First-principles data

crystal	functional	result
tetragonal Sn(100) on tetragonal NbAs(001)	r²SCAN+rVV10	minimum interfacial distance 2.78 Å
CdI2-type PdTe2(0001) on trigonal CaMg2N2(10-11), lattice match 4	r²SCAN+rVV10	minimum interfacial distance 2.25 Å; potential step due to the interface dipole 1.75 eV
tetragonal Pt2Si(101) on cubic CaO(100)	r²SCAN+rVV10	minimum interfacial distance 2.24 Å; potential step due to the interface dipole 2.12 eV
face-centered cubic Pd(111) on rhombohedral KNdS2(0001)	r²SCAN+rVV10	minimum interfacial distance 3.21 Å; potential step due to the interface dipole 2.86 eV
orthorhombic NiGe(001) on hexagonal SrCuAs(10-10)	r²SCAN+rVV10	minimum interfacial distance 2.38 Å; potential step due to the interface dipole 0.95 eV
A15 W(111) on rhombohedral InSe(0001)	r²SCAN+rVV10	minimum interfacial distance 2.55 Å; potential step due to the interface dipole -0.73 eV
cubic TiN(100) on cubic KZnF3(100)	r²SCAN+rVV10	minimum interfacial distance 2.07 Å; potential step due to the interface dipole -0.0114 eV
Pm-3m ZrRu(100) on Cmcm La3TaO7(110)	r²SCAN+rVV10	minimum interfacial distance 2.00 Å; potential step due to the interface dipole 2.77 eV
face-centered cubic Rh(100) on zinc-blende BN(110)	r²SCAN+rVV10	minimum interfacial distance 2.09 Å; potential step due to the interface dipole -0.25 eV